First-principles data

formula & space group & theory & result \\
\hline
cubic ZrPbO$_{3}$ & No. 221 & MACE-MPA-0 (machine-learned potential) & volume of the conventional unit cell 74.46 Å³; number of formula units Z 1 \\
PdMoTiHf & No. 99 & r2SCAN+SOC & volume of the conventional unit cell 67.41 Å³; number of atoms in the cell 4 \\
Cd$_{3}$Y & No. 63 & r2SCAN+rVV10 & volume of the conventional unit cell (Z = 4) 366.2 Å³ \\
RhAuO$_{2}$ & No. 166 & r2SCAN & cell volume (hexagonal axes) 152.9 Å³; number of formula units Z 3; volume per atom 12.74 Å³ \\